When AsFeTi (No. 189) is calculated with r2SCAN meta-GGA, the phonon free energy F_ph(50 K) is 39 meV/atom, the phonon free energy F_ph(100 K) is 37 meV/atom, the phonon free energy F_ph(200 K) is 23 meV/atom, the phonon free energy F_ph(298 K) is 0.0 meV/atom, the phonon free energy F_ph(600 K) is -114 meV/atom and the phonon free energy F_ph(1000 K) is -325 meV/atom.
When C6H4Cl2CuN2S (No. 11) is calculated with r2SCAN+rVV10, the phonon free energy F_ph(50 K) is 163 meV/atom, the phonon free energy F_ph(100 K) is 161 meV/atom, the phonon free energy F_ph(200 K) is 153 meV/atom, the phonon free energy F_ph(298 K) is 141 meV/atom, the phonon free energy F_ph(600 K) is 78 meV/atom and the phonon free energy F_ph(1000 K) is -47 meV/atom.
When δ-Ni3Ta is calculated with r2SCAN meta-GGA, the phonon free energy F_ph(50 K) is 35 meV/atom, the phonon free energy F_ph(100 K) is 32 meV/atom, the phonon free energy F_ph(200 K) is 17 meV/atom, the phonon free energy F_ph(298 K) is -9 meV/atom, the phonon free energy F_ph(600 K) is -131 meV/atom and the phonon free energy F_ph(1000 K) is -352 meV/atom.
We ran r2SCAN meta-GGA on Ca2GaO6Sb (No. 14) and found that its phonon free energy F_ph(50 K) is 65 meV/atom, its phonon free energy F_ph(100 K) is 64 meV/atom, its phonon free energy F_ph(200 K) is 56 meV/atom, its phonon free energy F_ph(298 K) is 41 meV/atom, its phonon free energy F_ph(600 K) is -43 meV/atom and its phonon free energy F_ph(1000 K) is -210 meV/atom.